According to r²SCAN+rVV10, Sc5S6 (P-31c, no. 163) has a total magnetic moment of 0.00 μB per formula unit. At the DFT (r2SCAN) level, W2MnNi9 (P4/mmm) shows a total magnetic moment of 7.00 μB per formula unit. According to DFT (r2SCAN), MgTi4N2 (Cmcm, no. 63) (remark: the magnetic order is undecided) has a total magnetic moment of 0.00 μB per formula unit. At the HSEsol level, Mg2SnSe4 (I-4, no. 82) shows a total magnetic moment of 0.00 μB per formula unit. At the hybrid DFT (HSE06) level, CsGdZnTe3 (Cmcm, no. 63) (remark: in its own antiferromagnetic order) shows a total magnetic moment of 0.00 μB per formula unit. According to DFT (r2SCAN), LaIr4Sn12 (Im-3, no. 204) has a total magnetic moment of 0.00 μB per formula unit. At the PW91 level, Co2NiSn (F-43m, no. 216) (remark: another spin order may be lower) shows a total magnetic moment of 2.67 μB per formula unit. At the rSCAN level, CoRu2Cu (P4/mmm) (remark: another spin order may be lower) shows a total magnetic moment of 2.11 μB per formula unit. At the DFT-PBE level, CuAu-I-type MnRh shows a total magnetic moment of 0.00 μB per formula unit. According to DFT (r2SCAN), Co2Si (I4/mcm, no. 140) has a total magnetic moment of 0.00 μB per formula unit. According to DFT (r2SCAN), Hf3ON3 (Pm-3m, no. 221) has a total magnetic moment of 0.00 μB per formula unit. At the DFT (r2SCAN) level, HfVGa (P4/nmm, no. 129) shows a total magnetic moment of 0.00 μB per formula unit. According to r²SCAN+rVV10, Ba2PdH4 (Pnma, no. 62) has a total magnetic moment of 0.00 μB per formula unit. According to r²SCAN+rVV10, K3NaNi2Se4 (Pmm2) has a total magnetic moment of 0.00 μB per formula unit. According to DFT (r2SCAN), MgCO3 (R32, no. 155) has a total magnetic moment of 0.00 μB per formula unit. According to PBEsol+U, Ba2CoB2O6 (C2/m, no. 12) (remark: not the ground state) has a total magnetic moment of 3.00 μB per formula unit.